formula & symmetry & method & valence-band separation Ev1 − Ev2 [eV] \\
\hline
Na6SbP & P-6m2 & r2SCAN+rVV10 & 0.00 \\
TiS₂ & P6₃/mmc & r2SCAN+rVV10 & 0.00 \\
alpha-Cr₂BaO₇ & - & r2SCAN meta-GGA & 0.00 \\
ZnCaSrSb₂ & Cmc2₁ & r2SCAN+rVV10 & 0.07 \\
RbLiCdCl4 & P21/m & r2SCAN+rVV10 & 0.02 \\
AgScSnSeS2 & Cmcm & r2SCAN meta-GGA & 0.06 \\
ZrNF & R3̄m & r2SCAN meta-GGA & 1.13 \\
RbH₂I & Pmmn & r2SCAN+rVV10 & 0.00 \\